DFT results

DFT-r2SCAN run on monoclinic PtRu5Nb6 (C2/m) finished: mean ε2 over 800–2500 nm (interband only, no Drude term) = 47
DFT-r2SCAN run on orthorhombic GaNaH4 (Cmcm), (010) slab, outermost layer 2 H, subsurface NaGa, from the bulk band edges finished: surface ionisation energy = 6.91 eV
r2SCAN+rVV10 run on B1 LaAs finished: g(E_F) = 0.020 per eV per atom
r2SCAN+rVV10 run on Mg2SnBi (P4/mmm) finished: ΔE_f = -0.08 eV/atom
DFT-r2SCAN run on orthorhombic Ga8Ag3Ho3 (Immm) finished: elastic constant C44 = 62.3 GPa, elastic constant C55 = 47.8 GPa, elastic constant C66 = 70.3 GPa
DFT-r2SCAN run on tetragonal BiCu4SrP2 (P4/mmm) finished: wavelength of the reflectance dip = 510 nm, reflectance R(λ_dip) = 33 %
DFT-HSE06 run on monoclinic Y4BaSi5O17 (P2_1/m), Ba-on-Y antisite (Ba_Y), site 4f at 0.35 0.66 0.02 (remark: further charges may be stable) finished: acceptor ionization energy (0/-) = 0.98 eV, transition level ε(0/-) measured down from the CBM = 5.67 eV
DFT-r2SCAN run on Hf3CoIr2 (Cmmm) finished: largest local spin moment inside an integration sphere = 1.66 μB
DFT-HSE06 run on rhombohedral RuYSr3O6 (R-3c) finished: computed band gap = 1.90 eV
DFT-r2SCAN run on tetragonal GaPdRuHf (I-4m2) finished: ħω_p = 4.79 eV, v_F,rms = 7.50 ×10⁵ m/s, figure of merit ρ_0λ = 16.2 ×10⁻¹⁶ Ω m², minimum unscreened plasma frequency = 1.74 eV, maximum plasma energy ħω_p = 7.92 eV, figure of merit ρλ along the optimal transport axis = 6.02 ×10⁻¹⁶ Ω m²
r2SCAN with HSE06 band edges run on hexagonal La2O3 (P-3m1), vacant La site (Va_La) (remark: further charges may be stable) finished: ZPL energy for electron capture by the +1 charge state = 4.12 eV, d_FC (electron capture, initial charge state +1) = 3.43 eV, mean phonon energy ħω for electron capture at q = +1 = 43 meV, lower bound to the Huang-Rhys S factor for electron capture at a centre in charge state +1 = 79.0, classical activation energy for non-radiative electron capture by a centre of charge +1 = 0.03 eV
DFT-r2SCAN run on hexagonal Ga3Zn3Pd2Rh (P-62m) finished: volume-normalized absorption cross section of a small nanosphere in water (400–700 nm) = 19 μm²/μm³, volume-normalized absorption cross section of a small nanosphere in water (700–1350 nm) = 4.3 μm²/μm³
r2SCAN+D3(BJ) run on tetragonal Mg5STe4 (I-4m2) finished: lowest zone-centre optic mode frequency (negative when imaginary) = 41.59 1/cm, mean high-frequency relative permittivity = 4.840, n_avg (long-wavelength limit, mean over directions) = 2.200, birefringence n_∥ − n_⊥ relative to the optic axis = 0.014
DFT-r2SCAN run on hexagonal GaIn2YO6 (P-6m2) finished: ΔE_f = -2.26 eV/atom
r2SCAN+rVV10 with HSE06 band edges run on tetragonal InCd2AgSe4 (I-42m), Cd-on-In antisite (Cd_In) finished: acceptor ionization energy (0/-) = 0.07 eV, transition level ε(0/-) measured down from the CBM = 1.13 eV
DFT-r2SCAN run on tetragonal Zn3Pt12Pd (P4/mmm) finished: reflectivity (450 nm) = 61 %, reflectivity (550 nm) = 69 %, reflectivity (633 nm) = 71 %, reflectivity (650 nm) = 72 %
DFT-PBEsol run on monoclinic RuNi3Co4 (P2/m) finished: mean atomic volume = 10.8 Å³ per atom
r2SCAN+rVV10 with HSE06 band edges run on Si2N2O (110) (Cmc2_1)/RbErS2 (10-14) (R-3m) (remark: 4f levels left out) finished: valence band offset E_v(film) − E_v(substrate) = -1.14 eV, conduction band offset E_c(film) − E_c(substrate) = 2.35 eV
DFT-r2SCAN run on hexagonal Ca3C3Se (P-6m2) finished: B/G = 1.96, speed of longitudinal sound waves = 6.02 km/s, transverse sound velocity = 3.31 km/s, Debye-averaged speed of sound = 3.69 km/s, characteristic Debye temperature Θ = 412 K, minimum lattice thermal conductivity = 0.99 W/m·K
DFT-r2SCAN run on cubic Be3Cd4Si3O12Se (P-43n) finished: electric field gradient (EFG) V_zz at cadmium nuclei = -2.81 ×10²¹ V/m², Cd quadrupolar asymmetry parameter η_Q = 0.00, electric field gradient (EFG) V_zz at beryllium nuclei = -0.015 ×10²¹ V/m², Be quadrupolar asymmetry parameter η_Q = 0.00, Be quadrupolar coupling magnitude = 0.019 MHz, max. NQR freq. (Be) = 0.009 MHz
r2SCAN with HSE06 band edges run on monoclinic ReLi5O6 (C2/m), H interstitial (H_i), in the growth that favours it most (remark: further charges may be stable) finished: defect formation enthalpy with the Fermi energy at midgap = -0.51 eV
DFT-HSE06 run on Sr2MgCu3As4 (P-4m2), neutral Mg vacancy, 40-atom cell finished: N(E) within ~0.4 eV of E_F = 0.229 states/eV per atom
r2SCAN+rVV10 run on trigonal SnNpInCl6 (P-31c) finished: size of the spin moment per neptunium atom with spin-orbit interaction included = 3.56 μB, total spin mag. moment incl. SO coupling = 3.88 μB per formula unit
DFT-r2SCAN run on hexagonal PbCuEr (P6_3mc) (remark: metallic, and in good metals electrons carry most of the heat) finished: B/G = 1.52, speed of longitudinal sound waves = 3.67 km/s, transverse sound velocity = 2.17 km/s, Debye-averaged speed of sound = 2.41 km/s, characteristic Debye temperature Θ = 256 K, minimum lattice thermal conductivity = 0.57 W/m·K
r2SCAN, Reuss's bound at 300 K run on cubic NiS (Fm-3m) finished: Reuss bulk modulus K_R at 300 K (r2SCAN) = 40.5 GPa; vs observed: NiS (NiAs type, P63/mmc): bulk modulus = 156 GPa (diamond-anvil powder XRD)
r2SCAN+rVV10 with HSE06 band edges run on 1T-HfS2 (P-3m1), F on S's site (remark: further charges may be stable) finished: transition level ε(+/0) measured from the VBM = 1.83 eV, donor ionization energy (+/0) = 0.02 eV
DFT-HSE06 run on triclinic C18H13BF2N2O3 (P-1) finished: computed band gap = 2.10 eV
GAM run on tetragonal Pb2Ba2P2O (I4/mmm) finished: lowest zone-centre optic mode frequency (negative when imaginary) = -69.85 1/cm
DFT-r2SCAN run on rhombohedral CuIr2Fe (R-3m) (remark: metallic, and in good metals electrons carry most of the heat) finished: B/G = 2.14, speed of longitudinal sound waves = 5.06 km/s, transverse sound velocity = 2.72 km/s, Debye-averaged speed of sound = 3.03 km/s, characteristic Debye temperature Θ = 381 K, minimum lattice thermal conductivity = 1.0 W/m·K
DFT-r2SCAN run on tetragonal Sn2PdMgBa (I-4m2) finished: Sn 5p PDOS per atom integrated over occupied states = 3.5, occupied Sn 5p band centre relative to E_F = -2.06 eV
r2SCAN+rVV10 with HSE06 band edges run on Cu2MgGeTe4 (I-42m), Mg on Ge's site, in the growth that favours it most (remark: further charges may be stable) finished: formation energy at the VBM for charge state 0 = 1.70 eV, formation energy at the VBM for charge state -1 = 1.75 eV, formation energy at the VBM for charge state -2 = 2.09 eV
DFT-r2SCAN run on tetragonal In2CuRh (P4/mmm) finished: average atomic basin volume of rhodium from Bader analysis = 18.6 Å^3, average atomic basin volume of copper from Bader analysis = 14.3 Å^3, average atomic basin volume of indium from Bader analysis = 16.6 Å^3